Simulation summary

Y₇InCr₈Te₈O₄₈ (space group P1̄) by r2SCANh => unit cell volume 868.3 Å³, number of atoms in the cell 72
hcp Ru (space group P63/mmc) by SCAN => unit cell volume (2 atoms) 26.77 Å³